Q: What does SCAN+rVV10 give for Cu1 N1 Ti3 in P6$_3$/mmc?
A: The volume of the unit cell (10 atoms) is 132.2 Å³.

Task: estimate the PET-OMat-S (machine-learned potential) result for Pt1 S2 Se2 Sn1 in Imm2.
Answer: volume of the conventional unit cell (24 atoms) 591.8 Å³ and volume per atom 24.66 Å³